Computed values

Q: What does GGA-PBEsol give for Ga4P3N (Pm-3m)?
A: The cell volume (8 atoms) is 119.5 Å³.

Task: estimate the HSE result for La3LuCo2Sn5 (Cm).
Answer: cell volume (22 atoms) 550.3 Å³ and volume per atom 25.02 Å³

Task: estimate the PET-OMat-S (machine-learned potential) result for Hf2ZrGe2 (P4/mbm).
Answer: cell volume (Z = 2) 191.8 Å³

Q: What does r²SCAN+U give for Li2FeAlO4 (C2221)?
A: The cell volume (Z = 4) is 352.0 Å³.